Pd2ScY (space group Fm-3m); PET-OMat-S (machine-learned potential); cell volume (Z = 4) 320.6 Å³